DFT results

crystal; space group; theory; bulk modulus [GPa]
SnAlSe2; #140; r2SCAN+rVV10; 40
CaSiF6; #148; r²SCAN; 12